Calculated properties

DFT-PBEsol predicts that Ca2C3 in C2/m has a conventional cell volume (Z = 2) of 142.2 Å³.
DFT-r2SCAN predicts that HfO7TiY2 in Cm has a conventional cell volume of 554.8 Å³, a number of atoms in the cell of 44 and a volume per atom of 12.61 Å³.